First-principles data

Calculations on monoclinic NaIn₂GaBr₄ (P2/m) with LDA yield a unit cell volume (Z = 1) of 231.2 Å³ and a volume per atom of 28.90 Å³. With r²SCAN+rVV10, we obtain for rhombohedral Na₂HfCl₆ (sodium hexachlorohafnate) (R-3) a volume of the conventional unit cell (hexagonal axes) of 683.6 Å³ and a number of formula units Z of 3.